DFT results

Task: estimate the DFT (PBE) result for NaHg₄Sb₃ (No. 166).
Answer: density ρ 7.73 g/cm^3, formation energy ΔEcp relative to the most competing phases 77 meV per atom, E_coh 1.26 eV atom⁻¹ and Fermi-level density of states 0.19 per eV per atom

Q: What does DFT (LDA) give for Pb₂SSe (No. 38)?
A: The hole effective mass (harmonic mean over directions) is 0.211 m_0.